Computed values

We ran r²SCAN on rhombohedral LaYMg17 (R3m) and found that its K_0 is 41 GPa.
We ran HSE06 on triclinic CeHf3O8 (P-1) and found that its computed minimum direct band gap is 4.08 eV, its computed band gap including spin-orbit coupling is 3.97 eV, its density ρ is 9.10 g cm⁻³ and its energy above the convex hull of competing phases is 53 meV atom⁻¹.